## Rh₂CrGe (rhodium chromium germanide) [#139]
DFT-r2SCAN results
total spin moment per formula unit: 0.00 μB

## Ir-Ni-Ag compound IrNi₆Ag [#69]
DFT-PBEsol results
remark: another spin order may be lower
magnetic moment: 3.84 μB per formula unit

## KAgCrO₄ (potassium silver chromium oxide) [#63]
r2SCAN+rVV10 results
net moment per formula unit: 0.00 μB

## NdMnCuGe2 [P42/mmc]
DFT-r2SCAN results
remark: 4f moments left out
magnetic moment: 3.68 μB per formula unit

## Co-Rh-Al compound Co₂Rh₃Al₃ [#123]
DFT-PBEsol results
remark: another spin order may be lower
total spin moment: 3.43 μB per formula unit

## Ba3NiO5 [I4/mcm]
r2SCAN+U results
magnetic moment: 4.00 μB per formula unit

## Co-Ir-Ni compound Co₅IrNi₃ [#157]
DFT (LDA) results
remark: another spin order may be lower
magnetic moment: 9.28 μB/formula unit

## Co1 Cs3 F1 O3 [#11]
r2SCAN+rVV10 results
magnetic moment: 0.00 μB/formula unit

## Mo₃Fe₂GaN (molybdenum iron gallium nitride) [#227]
DFT-r2SCAN results
total spin moment: 0.00 μB per formula unit

## Rb2Cu3PdF12 [R-3m]
r2SCAN+U results
magnetic moment: 0.00 μB per formula unit

## Sr₄MgV₃O₁₂ (strontium magnesium vanadium oxide) [#1]
DFT-r2SCAN results
remark: another spin order may be lower
magnetic moment per formula unit: 1.0 μB

## TlCa₂PuCl₈ (thallium calcium plutonium chloride) [#10]
r2SCAN+U results
total magnetic moment: 5.00 μB/formula unit

## Mg2InNbO6 [R3]
r2SCAN+rVV10 results
magnetic moment: 0.00 μB per formula unit

## Ba1 Sb4 Te3 [#123]
DFT-PBEsol results
net moment per formula unit: 0.00 μB

## H2 Mn1 O7 P2 [#1]
r2SCAN+U results
total spin moment: 0.00 μB/formula unit

## Hf-Au compound HfAu₂ [#139]
r2SCAN+D3 results
total magnetic moment per formula unit: 0.17 μ_B

## ScMo₂In₂C₂ (scandium molybdenum indium carbide) [#194]
DFT-r2SCAN results
magnetic moment per formula unit: 0.00 μB

## Ti2Co4TlIn [R-3m]
DFT-r2SCAN results
total moment μ_tot: 0.00 μB per formula unit

## MnFe₆ZnC (manganese iron zinc carbide) [#119]
DFT-r2SCAN results
total magnetic moment: 18.14 μB/formula unit

## Ba₂Sr₂Ir₂O₉ (barium strontium iridium oxide) [#164]
DFT-PBEsol results
remark: another spin order may be lower
magnetic moment per formula unit: 3.91 μB

## CuBe2InTe4 [I-4]
r2SCAN+rVV10 results
total magnetic moment: 0.00 μB/formula unit

## Eu-Ir-Pb compound Eu₅Ir₃Pb₂ [#199]
PBE+U results
remark: another spin order may be lower
total spin moment: 35.73 μB/formula unit

## Ti₃V₅C₄ (titanium vanadium carbide) [#156]
DFT-PBE results
remark: another spin order may be lower
magnetic moment: 1.14 μB per formula unit

## HfFe2Al [Fm-3m]
DFT-PBEsol results
remark: other calculations of this phase find no net moment
total spin moment per formula unit: 0.84 μB

## W₇As₂ (tungsten arsenide) [#139]
DFT-r2SCAN results
total spin moment: 0.00 μB per formula unit

## Cu₁₅Se₈ (copper selenide) [#4]
DFT-r2SCAN results
magnetic moment: 0.00 μB/formula unit

## Sr3RuO5 [Immm]
DFT-HSE06 results
net moment per formula unit: 0.40 μB

## Fe4Al3Ge [P4/mmm]
PBEsol+SOC results
remark: other calculations of this phase find no net moment
magnetic moment per formula unit: 1.64 μB

## CoO (cobalt oxide) [#36]
DFT-r2SCAN results
total moment μ_tot: 0.00 μB per formula unit

## Cs2Cu3GaS4 [Ibam]
DFT-r2SCAN results
magnetic moment per formula unit: 0.00 μB

## Y-Co-Mg compound YCo₂Mg₃ [#191]
DFT-r2SCAN results
remark: another spin order may be lower
total spin moment: 3.19 μB per formula unit

## Fe6 Ge3 Li1 Si1 [#160]
revTPSS results
remark: another spin order may be lower
magnetic moment: 11.40 μB per formula unit